Computed values

Formula; Space group; Functional; Result
Hf2V3Co; R-3m; PBEsol + SOC; "plasma frequency 2.7 eV; square root of the mean-square Fermi velocity 0.26 ×10⁶ m/s; ħω_ln 19 meV; ħω̄_2 22 meV; λ⟨ω²⟩ 140 meV²; phonon energy ħω where cumulative λ(ω) reaches λ/2 19 meV"
ZrPtGa; P-62c; PBEsol + SOC; "plasma frequency 1.6 eV; square root of the mean-square Fermi velocity 0.22 ×10⁶ m/s; ħω_ln 13 meV; ħω̄_2 15 meV; λ⟨ω²⟩ 81 meV²; phonon energy ħω where cumulative λ(ω) reaches λ/2 13 meV"
ZrPtAl; P6̄2c; r²SCAN; "plasma frequency 2.1 eV; square root of the mean-square Fermi velocity 0.20 ×10⁶ m/s; spin-summed density of states at the Fermi energy 0.79 per eV per atom; λ_ep 0.83; transport e-ph coupling strength (λ_tr) 0.89; phonon energy at 50% of the integrated transport EPC strength λ_tr 13 meV"
fluorite-type PtGa2; Fm-3m; r²SCAN; "plasma frequency 8.5 eV; square root of the mean-square Fermi velocity 1.16 ×10⁶ m/s; spin-summed density of states at the Fermi energy 0.36 per eV per atom; λ_ep 0.69; transport e-ph coupling strength (λ_tr) 0.66; phonon energy at 50% of the integrated transport EPC strength λ_tr 7.5 meV"
Li₈Pb₃; R3̄m; r²SCAN; "plasma frequency 4.0 eV; square root of the mean-square Fermi velocity 0.79 ×10⁶ m/s; spin-summed density of states at the Fermi energy 0.18 per eV per atom; λ_ep 0.31; transport e-ph coupling strength (λ_tr) 0.31; phonon energy at 50% of the integrated transport EPC strength λ_tr 7.8 meV"
SrAu₂Al₅; Immm; r²SCAN; "plasma frequency along the a axis 5.7 eV; ħω_p,b 4.3 eV; ω_p (E ∥ c) 4.6 eV"
Sc₂FeRh₅B₂; P4/mbm; PBEsol; "spin-resolved plasma frequency (majority channel) 2.5 eV; N(E_F) for majority spin 0.21 per eV per atom; e–ph coupling parameter λ_maj of majority-spin electrons 0.31; transport EPC parameter in the majority spin channel 0.32; minority-spin plasma energy 1.9 eV; N(E_F) for minority spin 0.25 per eV per atom"
Heusler ScNi₂Sn; Fm3̄m; r²SCAN; "plasma frequency 3.9 eV; square root of the mean-square Fermi velocity 0.41 ×10⁶ m/s; spin-summed density of states at the Fermi energy 0.54 per eV per atom; λ_ep 0.49; transport e-ph coupling strength (λ_tr) 0.58; phonon energy at 50% of the integrated transport EPC strength λ_tr 11 meV"
MoAl₅; P6₃22; r²SCAN; "plasma frequency 3.8 eV; square root of the mean-square Fermi velocity 0.72 ×10⁶ m/s; ħω_ln 29 meV; ħω̄_2 32 meV; λ⟨ω²⟩ 170 meV²; phonon energy ħω where cumulative λ(ω) reaches λ/2 30 meV"
Ir₂HfAl; I4/mmm; r²SCAN; "plasma frequency 5.3 eV; square root of the mean-square Fermi velocity 0.97 ×10⁶ m/s; spin-summed density of states at the Fermi energy 0.18 per eV per atom; λ_ep 0.24; transport e-ph coupling strength (λ_tr) 0.31; phonon energy at 50% of the integrated transport EPC strength λ_tr 9.2 meV"
ZrIn2; I41/amd; r²SCAN; "plasma frequency 3.5 eV; square root of the mean-square Fermi velocity 0.59 ×10⁶ m/s; spin-summed density of states at the Fermi energy 0.30 per eV per atom; λ_ep 0.23; transport e-ph coupling strength (λ_tr) 0.25; phonon energy at 50% of the integrated transport EPC strength λ_tr 14 meV"
Ca₃Al₂Ge₂; Immm; r²SCAN; "plasma frequency 2.6 eV; square root of the mean-square Fermi velocity 0.52 ×10⁶ m/s; ħω_ln 17 meV; ħω̄_2 21 meV; λ⟨ω²⟩ 120 meV²; phonon energy ħω where cumulative λ(ω) reaches λ/2 17 meV"